{"compound": "ScAu3Zn2", "space_group": "P-3m1", "method": "r²SCAN", "energy above the hull (EAH) [meV per atom]": 45, "energy of cohesion [eV per atom]": 3.36, "total DOS at the Fermi energy [per eV per atom]": 0.35, "bare electronic specific heat coefficient γ [mJ/(mol K²)]": 4.92, "ρ_calc [g/cm^3]": 12.56, "spin-orbit-corrected formation energy per atom [eV per atom]": -0.504}
{"compound": "Ca2Ru2Al", "space_group": "Immm, #71", "method": "r²SCAN", "energy above the hull (EAH) [meV per atom]": 89, "energy of cohesion [eV per atom]": 4.27, "total DOS at the Fermi energy [per eV per atom]": 0.42, "bare electronic specific heat coefficient γ [mJ/(mol K²)]": 4.95, "ρ_calc [g/cm^3]": 4.92}
{"compound": "Pd12Ag3Al", "space_group": "P4/mmm, #123", "method": "r²SCAN", "energy above the hull (EAH) [meV per atom]": 25, "energy of cohesion [eV per atom]": 4.02, "total DOS at the Fermi energy [per eV per atom]": 1.02, "bare electronic specific heat coefficient γ [mJ/(mol K²)]": 38.4, "ρ_calc [g/cm^3]": 11.11}
{"compound": "Cu11Al9", "space_group": "C2/m", "method": "r²SCAN", "energy above the hull (EAH) [meV per atom]": 6, "energy of cohesion [eV per atom]": 3.99, "total DOS at the Fermi energy [per eV per atom]": 0.22, "bare electronic specific heat coefficient γ [mJ/(mol K²)]": 10.4, "ρ_calc [g/cm^3]": 5.78}
{"compound": "Zr8Ge2C3N3", "space_group": "P-3m1, #164", "method": "r²SCAN", "energy above the hull (EAH) [meV per atom]": 82, "energy of cohesion [eV per atom]": 6.94, "total DOS at the Fermi energy [per eV per atom]": 0.31, "bare electronic specific heat coefficient γ [mJ/(mol K²)]": 11.8, "ρ_calc [g/cm^3]": 6.88}
{"compound": "Y3Zn2In3", "space_group": "Cmcm", "method": "r²SCAN", "energy above the hull (EAH) [meV per atom]": 43, "energy of cohesion [eV per atom]": 3.37, "total DOS at the Fermi energy [per eV per atom]": 0.42, "bare electronic specific heat coefficient γ [mJ/(mol K²)]": 8.00, "ρ_calc [g/cm^3]": 6.45}
{"compound": "TmPtGe", "space_group": "Pnma", "method": "r²SCAN", "remark": "4f levels left out", "energy above the hull (EAH) [meV per atom]": 0.0, "total DOS at the Fermi energy [per eV per atom]": 0.36, "bare electronic specific heat coefficient γ [mJ/(mol K²)]": 2.58, "ρ_calc [g/cm^3]": 12.93, "spin-orbit-corrected formation energy per atom [eV per atom]": -1.224}
{"compound": "CuGaAl2", "space_group": "Cmcm, #63", "method": "r²SCAN", "energy above the hull (EAH) [meV per atom]": 133, "energy of cohesion [eV per atom]": 3.50, "total DOS at the Fermi energy [per eV per atom]": 0.34, "bare electronic specific heat coefficient γ [mJ/(mol K²)]": 3.24, "ρ_calc [g/cm^3]": 4.99}
{"compound": "Mg7Cu", "space_group": "P-6m2, #187", "method": "r²SCAN", "energy above the hull (EAH) [meV per atom]": 73, "energy of cohesion [eV per atom]": 1.95, "total DOS at the Fermi energy [per eV per atom]": 0.32, "bare electronic specific heat coefficient γ [mJ/(mol K²)]": 6.08, "ρ_calc [g/cm^3]": 2.37}
{"compound": "LaCoAl", "space_group": "Pnma, #62", "method": "r²SCAN", "energy above the hull (EAH) [meV per atom]": 140, "energy of cohesion [eV per atom]": 4.31, "total DOS at the Fermi energy [per eV per atom]": 0.68, "bare electronic specific heat coefficient γ [mJ/(mol K²)]": 4.77, "ρ_calc [g/cm^3]": 6.44}
{"compound": "TaNi4Zn5", "space_group": "P4/mmm, #123", "method": "r²SCAN", "energy above the hull (EAH) [meV per atom]": 57, "energy of cohesion [eV per atom]": 3.58, "total DOS at the Fermi energy [per eV per atom]": 0.49, "bare electronic specific heat coefficient γ [mJ/(mol K²)]": 11.6, "ρ_calc [g/cm^3]": 9.95, "spin-orbit-corrected formation energy per atom [eV per atom]": -0.191}
{"compound": "V2Co3Zn", "space_group": "P4/mmm, #123", "method": "r²SCAN", "energy above the hull (EAH) [meV per atom]": 30, "energy of cohesion [eV per atom]": 4.29, "total DOS at the Fermi energy [per eV per atom]": 0.46, "bare electronic specific heat coefficient γ [mJ/(mol K²)]": 6.48, "ρ_calc [g/cm^3]": 8.05}
{"compound": "Y5Pd2Ga4", "space_group": "Pbam, #55", "method": "r²SCAN", "energy above the hull (EAH) [meV per atom]": 68, "energy of cohesion [eV per atom]": 4.42, "total DOS at the Fermi energy [per eV per atom]": 0.56, "bare electronic specific heat coefficient γ [mJ/(mol K²)]": 14.4, "ρ_calc [g/cm^3]": 6.42}
{"compound": "CaCu3Sn2", "space_group": "C2/m, #12", "method": "r²SCAN", "energy above the hull (EAH) [meV per atom]": 70, "energy of cohesion [eV per atom]": 3.59, "total DOS at the Fermi energy [per eV per atom]": 0.35, "bare electronic specific heat coefficient γ [mJ/(mol K²)]": 4.98, "ρ_calc [g/cm^3]": 6.48, "spin-orbit-corrected formation energy per atom [eV per atom]": -0.212}
{"compound": "CaLaInAl", "space_group": "F-43m, #216", "method": "r²SCAN", "energy above the hull (EAH) [meV per atom]": 114, "energy of cohesion [eV per atom]": 3.45, "total DOS at the Fermi energy [per eV per atom]": 0.60, "bare electronic specific heat coefficient γ [mJ/(mol K²)]": 5.64, "ρ_calc [g/cm^3]": 4.70}
{"compound": "Ti8Si2Sb", "space_group": "C2/m, #12", "method": "r²SCAN", "energy above the hull (EAH) [meV per atom]": 81, "energy of cohesion [eV per atom]": 4.96, "total DOS at the Fermi energy [per eV per atom]": 0.62, "bare electronic specific heat coefficient γ [mJ/(mol K²)]": 16.1, "ρ_calc [g/cm^3]": 5.07, "spin-orbit-corrected formation energy per atom [eV per atom]": -0.474}
{"compound": "Hf3Zr3CoGa2", "space_group": "P-62m, #189", "method": "r²SCAN", "energy above the hull (EAH) [meV per atom]": 13, "energy of cohesion [eV per atom]": 5.60, "total DOS at the Fermi energy [per eV per atom]": 1.04, "bare electronic specific heat coefficient γ [mJ/(mol K²)]": 22.14, "ρ_calc [g/cm^3]": 9.53, "spin-orbit-corrected formation energy per atom [eV per atom]": -0.429}
{"compound": "CaZrIr4Si4", "space_group": "P4/mmm, #123", "method": "r²SCAN", "energy above the hull (EAH) [meV per atom]": 7, "energy of cohesion [eV per atom]": 6.51, "total DOS at the Fermi energy [per eV per atom]": 0.21, "bare electronic specific heat coefficient γ [mJ/(mol K²)]": 5.0, "ρ_calc [g/cm^3]": 10.49, "spin-orbit-corrected formation energy per atom [eV per atom]": -0.993}
{"compound": "Mn6FeSnN2", "space_group": "P4/mmm, #123", "method": "r²SCAN", "energy above the hull (EAH) [meV per atom]": 23, "energy of cohesion [eV per atom]": 3.98, "total DOS at the Fermi energy [per eV per atom]": 0.35, "bare electronic specific heat coefficient γ [mJ/(mol K²)]": 8.3, "ρ_calc [g/cm^3]": 6.86, "spin-orbit-corrected formation energy per atom [eV per atom]": -0.293}
{"compound": "Sc4V2Al3C3", "space_group": "C2/c", "method": "r²SCAN", "energy above the hull (EAH) [meV per atom]": 94, "energy of cohesion [eV per atom]": 5.49, "total DOS at the Fermi energy [per eV per atom]": 0.49, "bare electronic specific heat coefficient γ [mJ/(mol K²)]": 13.9, "ρ_calc [g/cm^3]": 3.64}
{"compound": "ScMgRh5P2", "space_group": "P4/mmm, #123", "method": "r²SCAN", "energy above the hull (EAH) [meV per atom]": 79, "energy of cohesion [eV per atom]": 5.24, "total DOS at the Fermi energy [per eV per atom]": 0.67, "bare electronic specific heat coefficient γ [mJ/(mol K²)]": 14.22, "ρ_calc [g/cm^3]": 8.14}
{"compound": "AgCoMnCl6", "space_group": "P-31c, #163", "method": "r2SCAN+U", "energy above the hull (EAH) [meV per atom]": 26, "total DOS at the Fermi energy [per eV per atom]": 0.31, "bare electronic specific heat coefficient γ [mJ/(mol K²)]": 6.66, "ρ_calc [g/cm^3]": 3.66}
{"compound": "V6Mo5Sb", "space_group": "Immm, #71", "method": "r²SCAN", "energy above the hull (EAH) [meV per atom]": 48, "energy of cohesion [eV per atom]": 5.03, "total DOS at the Fermi energy [per eV per atom]": 0.60, "bare electronic specific heat coefficient γ [mJ/(mol K²)]": 17.0, "ρ_calc [g/cm^3]": 8.54, "spin-orbit-corrected formation energy per atom [eV per atom]": -0.133}
{"compound": "Sr2Pd3AuAs4", "space_group": "P-4m2, #115", "method": "r²SCAN", "energy above the hull (EAH) [meV per atom]": 45, "energy of cohesion [eV per atom]": 3.85, "total DOS at the Fermi energy [per eV per atom]": 0.33, "bare electronic specific heat coefficient γ [mJ/(mol K²)]": 7.8, "ρ_calc [g/cm^3]": 8.06, "spin-orbit-corrected formation energy per atom [eV per atom]": -0.774}